SrMgIn2O5 [P21/m] / r2SCAN meta-GGA / unit cell volume: 239.9 Å³ / number of atoms in the cell: 18 / volume per atom: 13.33 Å³
TaNi5 [P-62m] / r2SCAN meta-GGA / unit cell volume (Z = 1): 68.91 Å³